First-principles data

CaMgPd2H6 (Fm-3m, no. 225) / DFT-PBEsol / cell volume (40 atoms) 378.0 Å³